Simulation summary

Q: What does DFT (r2SCAN) give for La4Al2S (No. 12)?
A: The hull distance is 89 meV atom⁻¹, the E_coh is 4.58 eV atom⁻¹, the DOS at E_F is 0.76 per eV per atom, the band value of the electronic specific heat coefficient is 12.46 mJ/(mol K²) and the crystal density is 4.97 g cm⁻³.

Q: What does DFT (r2SCAN) give for Ti2Co5SiB2 (P4/mbm)?
A: The hull distance is 55 meV atom⁻¹, the E_coh is 5.56 eV atom⁻¹, the DOS at E_F is 0.41 per eV per atom, the band value of the electronic specific heat coefficient is 9.7 mJ/(mol K²) and the crystal density is 7.16 g cm⁻³.

Task: estimate the DFT (r2SCAN) result for NiIrP metallic glass (atomic ratio Ni:Ir:P = 64:18:18) (remark: a learned potential made the glass).
Answer: vibrational entropy at 300 K 3.70 k_B per atom and ZPE 37.3 meV atom⁻¹

Task: estimate the DFT (r2SCAN) result for Ca2MoO5 (C2).
Answer: isochoric molar heat capacity at 50 K 22.4 J/(mol K), isochoric molar heat capacity at 100 K 64.0 J/(mol K), isochoric molar heat capacity at 200 K 122.4 J/(mol K), isochoric molar heat capacity at 298 K 152.8 J/(mol K), isochoric molar heat capacity at 600 K 184.8 J/(mol K) and isochoric molar heat capacity at 1000 K 193.6 J/(mol K)